Within r2SCAN+U, gallium vanadium oxide (GaV$_{2}$O$_{4}$) in I4$_{1}$/amd is found to have a largest altermagnetic splitting of 0.31 eV and a mean altermagnetic splitting of 0.065 eV. Co2Fe2VO6(PO4) in C2 was studied in r2SCAN+U, where its largest altermagnetic splitting equals 0.33 eV, its mean altermagnetic splitting equals 0.088 eV and its lead of the best altermagnetic order over the best other equals 17.1 meV per magnetic atom. Within r2SCAN+U, MgV4O5 in I4/m is found to have a largest altermagnetic splitting of 0.47 eV and a mean altermagnetic splitting of 0.104 eV.